{"formula": "LuHBrI", "sg": "P3̄m1, trigonal", "xc": "MS-B86bl", "theoretical energy band gap [eV]": 3.43}
{"formula": "Ni₂ScAsO₆", "sg": "R3, rhombohedral", "case": "neutral nickel-site vacancy (V_Ni) (site 2 of 2), 40-atom supercell, elemental reference states", "xc": "hybrid DFT (HSE06)", "remark": "doubtful: it includes the strain energy of another functional's geometry", "energy of formation [eV]": 4.75}